Simulation summary

Q: What does r2SCAN give for Ta2Zn3N3 (space group R-3m)?
A: The net moment is 0.06 μB per atom.

Q: What does r2SCAN+rVV10 give for SnK2As2S6 (space group P-3) (300 K)?
A: The lattice thermal conductivity is 1.6 W/(m K), the isotopically pure lattice thermal conductivity is 1.6 W/(m K), the lattice thermal conductivity in 100 nm grains is 1.3 W/(m K), the lattice thermal diffusivity is 1.1 mm²/s, the isochoric heat capacity is 1.51 MJ/(m³ K) and the heat capacity weighted anharmonic linewidth percent of frequency is 3.2.

Task: estimate the r2SCAN+U result for Tl2CuCl3F (space group Immm).
Answer: theoretical least direct gap 1.38 eV and theoretical band gap with spin-orbit coupling 1.28 eV

Q: What does r2SCAN+rVV10 give for TlHgCl3 (space group Pnma)?
A: The bulk modulus is 21 GPa.

Q: What does HSE06 give for InCdPS (space group P3m1)?
A: The energy of formation is -0.54 eV per atom.

Task: estimate the r2SCAN result for AuCuPd (space group Cmcm).
Answer: quadrupole coupling size (Cu) 7.58 MHz and highest NQR line (Cu) 4.05 MHz

Q: What does HSE06 give for V2Se (space group C2/m)?
A: The theoretical band gap is 0.00 eV.

Q: What does r2SCAN give for InAg4Sb (space group F-43m)?
A: The colour CIELAB (L*) is 85, the colour CIELAB (a*) is -4, the colour CIELAB (b*) is -2 and the colour CIELAB (C*) is 4.

Q: What does r2SCAN+rVV10 shifted to the HSE06 gap give for AlMnBa2S5 (space group Cmc2_1)?
A: The theoretical onset above band gap is 0.03 eV, the onset of direct absorption at 10 per μm is 2.86 eV, the direct absorption at 589 nm is 7.1 per μm and the efficiency of an ideal solar cell 0.5 μm thick by direct absorption is 19.8 %.

Q: What does r2SCAN give for tychite (Na6Mg2C4O16S) (remark: without LO-TO splitting)?
A: The top optical phonon is 1558 cm⁻¹.

Task: estimate the r2SCAN+U result for TiRhCuAgO4 (space group Pm).
Answer: energy above competing phases 73 meV/atom and states at Fermi level 0.10 per eV per atom

Task: estimate the r2SCAN result for Pd2RuMg8 (space group Immm).
Answer: absorption of a small sphere in water (400 to 700 nm) 19 μm²/μm³ and absorption of a small sphere in water (700 to 1350 nm) 5.2 μm²/μm³

Q: What does r2SCAN give for BaNpO4(OH)·H2O (space group P-1)?
A: The isochoric specific heat at 298 K is 0.387 J/(g K).

Task: estimate the r2SCAN result for MgCuNiAl (space group F-43m).
Answer: volume 13.1 Å³ per atom

Task: estimate the r2SCAN result for Zn7Cr (space group Fm-3m).
Answer: absorption of a small sphere in water (400 to 700 nm) 9.5 μm²/μm³ and absorption of a small sphere in water (700 to 1350 nm) 2.4 μm²/μm³

Task: estimate the r2SCAN result for Cd3AgCs4F12 (space group I4/mmm).
Answer: volume 17.9 Å³ per atom

Q: What does r2SCAN give for V3Ca7N9 (space group P-1)?
A: The net moment is 0.00 μB per atom.

Q: What does r2SCAN give for Ga2Ca2O5 (space group Ima2) (remark: signs depend on the cell's orientation)?
A: The ions' part of the Pockels coefficient (r33) is -1.99 pm/V, the ions' part of the Pockels coefficient (r13) is 0.55 pm/V, the ions' part of the Pockels coefficient (r51) is 0.52 pm/V, the ions' part of the Pockels coefficient (r23) is 0.33 pm/V and the ions' part of the Pockels coefficient (r42) is 0.17 pm/V.

Task: estimate the r2SCAN + spin-orbit coupling result for VTe (space group P4/nmm).
Answer: orbital moments (spins along c, V) -0.016 μB

Q: What does evGW0 from r2SCAN give for GaAg2BS4 (space group I-4)?
A: The least direct gap by evGW0 is 3.19 eV.

Task: estimate the optB86b-vdW result for AsS2 (space group C2).
Answer: barrier to sliding 4.09 meV/Å² and barrier to sliding, at the harder gap if there are two 4.09 meV/Å²

Q: What does r2SCAN give for BaCaZn17 (space group R3m)?
A: The unscreened plasma energy of free electrons is 4.07 eV, the lowest plasmon is 11.53 eV, the plasmonic quality −ε1/ε2 at 633 nm is 0.39, the sunlight absorbed by an opaque piece is 27 %, the daylight through a 10 nm film is 13 % and the width of hyperbolic range is 0.00 eV.

Q: What does HSE06 give for C17H15ClO2 (space group P2_1)?
A: The theoretical least direct gap is 2.72 eV and the theoretical band gap with spin-orbit coupling is 2.72 eV.

Task: estimate the r2SCAN + spin-orbit coupling result for Sn3PbTe4 (space group Cmmm) (remark: The undoped crystal's own electrons and holes change the coefficient by 10 μV/K or more up to 10¹⁸ per cm³ at 300 K, up to 10¹⁹ at 600 K and up to 10²⁰ at 900 K, and the second set's often at heavier doping and lower temperature too. Those values hang on the gap, and on giving electrons and holes the same relaxation time. r2SCAN usually makes a gap too narrow. HSE06 gives these bands a gap of 0.05 eV).
Answer: undoped Seebeck coefficient with scattering by density of states (300 K) 76 μV/K, undoped Seebeck coefficient with scattering by density of states (600 K) 62 μV/K and undoped Seebeck coefficient with scattering by density of states (900 K) 48 μV/K